DFT results

Q: What does r²SCAN+rVV10 shifted to the HSE06 gap give for orthorhombic ThKBr5 (Cmcm)?
A: The lowest photon energy with direct absorption coefficient α_dir ≥ 1 μm⁻¹ is 4.60 eV, the calculated E_onset − Eg is 0.11 eV, the lowest photon energy with direct absorption coefficient α_dir ≥ 10 μm⁻¹ is 4.85 eV, the α_dir(589 nm) is 0.00 per μm and the theoretical maximum power conversion efficiency of a 0.5 μm thick solar cell from direct absorption is 0.0 %.

Task: estimate the r²SCAN+U shifted to the HSE06 gap result for ZnScVO4 (C2/m).
Answer: lowest photon energy with direct absorption coefficient α_dir ≥ 1 μm⁻¹ 2.94 eV, calculated E_onset − Eg 0.32 eV, lowest photon energy with direct absorption coefficient α_dir ≥ 10 μm⁻¹ 4.74 eV, α_dir(589 nm) 0.00 per μm and theoretical maximum power conversion efficiency of a 0.5 μm thick solar cell from direct absorption 3.2 %